DFT results

WC run on AgAlS2 (R-3m) finished: conventional cell volume (hexagonal axes, Z = 3) = 233.7 Å³